r2SCAN+rVV10 gives CsZnCl3 (Pnma) a volume of the conventional unit cell (Z = 4) of 568.4 Å³.
PBEsol predicts that Al2InZn2 (I4/mmm) has a volume of the conventional unit cell (Z = 2) of 181.2 Å³.
AM05 gives hcp Mg (P63/mmc) a volume of the conventional unit cell of 45.13 Å³ and a number of atoms in the cell of 2.
PET-MAD-S 1.6 (machine-learned potential) gives Ba2MgNZn (P4/mmm) a volume of the conventional unit cell of 137.9 Å³ and a number of formula units Z of 1.
r2SCAN gives YAgW2O8 (P1) a volume of the conventional unit cell (12 atoms) of 156.5 Å³.
r2SCAN+rVV10 predicts that HfO2S2Zr (R-3m) has a volume of the conventional unit cell (hexagonal axes) of 598.0 Å³ and a number of atoms in the cell of 36.
r2SCAN+D3(BJ)-ATM predicts that Zr2In2N (R-3m) has a volume of the conventional unit cell (hexagonal axes) of 286.8 Å³ and a number of atoms in the cell of 15.
r2SCAN+rVV10 predicts that BeO4Se (C222_1) has a volume of the conventional unit cell of 285.6 Å³ and a number of formula units Z of 4.
PBEsol predicts that AlAsSiO (P4/nmm) has a volume of the conventional unit cell of 128.8 Å³ and a number of atoms in the cell of 8.
HSE06 gives Be2S5Te2Zn5 (R3m) a volume of the conventional unit cell (hexagonal axes, Z = 3) of 872.8 Å³.
r2SCAN gives F6MgSi (R-3) a volume of the conventional unit cell (hexagonal axes) of 269.3 Å³ and a number of atoms in the cell of 24.
PET-OMAD-S (machine-learned potential) gives Ba3AsCl3 (Pm-3m) a volume of the conventional unit cell (7 atoms) of 260.5 Å³ and a volume per atom of 37.22 Å³.
MACE-MPA-0 (machine-learned potential) gives HfSe4Si (I4_1/amd) a volume of the conventional unit cell (24 atoms) of 618.6 Å³.
r2SCAN gives B2CaRu3 (P6/mmm) a volume of the conventional unit cell (6 atoms) of 79.20 Å³.
PBE gives CoRh (Imma) a volume of the conventional unit cell of 203.8 Å³ and a number of formula units Z of 8.
PBEsol predicts that PtSTe (Cm) has a volume of the conventional unit cell of 518.4 Å³, a number of formula units Z of 8 and a volume per atom of 21.60 Å³.
r2SCAN+rVV10 gives Cl5PbY (P2_1/c) a volume of the conventional unit cell of 744.5 Å³ and a number of atoms in the cell of 28.
PET-OMAD-S (machine-learned potential) predicts that Br3ClLi4 (Pm-3m) has a volume of the conventional unit cell of 152.1 Å³, a number of atoms in the cell of 8 and a volume per atom of 19.01 Å³.
PBEsol predicts that Sc3SnP2 (P63/mmc) has a volume of the conventional unit cell of 241.2 Å³ and a number of formula units Z of 2.
LDA predicts that AgCF3O3S (R-3) has a volume of the conventional unit cell (hexagonal axes) of 707.5 Å³ and a number of atoms in the cell of 54.
Tersoff (force field) gives GeSi (Iba2) a volume of the conventional unit cell (16 atoms) of 313.6 Å³ and a volume per atom of 19.60 Å³.
PBEsol gives Ba2SrY (Pmmm) a volume of the conventional unit cell (Z = 1) of 183.1 Å³.
r2SCAN gives W2OsN (P63/mmc) a volume of the conventional unit cell of 100.5 Å³ and a number of atoms in the cell of 8.
HSE06 predicts that B6CrTa4Zr (P2/m) has a volume of the conventional unit cell (12 atoms) of 141.4 Å³.
revPBE gives half-Heusler BiGdPd a volume of the conventional unit cell of 318.4 Å³, a number of formula units Z of 4 and a volume per atom of 26.53 Å³.
PBEsol predicts that Ag5Na7O16Sb4 (P2) has a volume of the conventional unit cell of 420.3 Å³, a number of formula units Z of 1 and a volume per atom of 13.13 Å³.
PET-OMat-S (machine-learned potential) predicts that MnFe3Pt (I4mm) has a volume of the conventional unit cell of 128.8 Å³ and a number of atoms in the cell of 10.
r2SCAN gives CaO5Sn2 (C2/c) a volume of the conventional unit cell of 450.3 Å³ and a number of formula units Z of 4.
PET-OMAD-S (machine-learned potential) gives CdSb2Sn (R3m) a volume of the conventional unit cell (hexagonal axes, Z = 3) of 411.1 Å³.
r2SCAN+U predicts that F9Fe2K3Zn (C2) has a volume of the conventional unit cell (Z = 2) of 412.5 Å³.
SCAN gives B2 FRb a volume of the conventional unit cell of 37.95 Å³ and a number of formula units Z of 1.
rev-vdW-DF2 gives PdSe4Zr (P2/m) a volume of the conventional unit cell (Z = 1) of 135.5 Å³.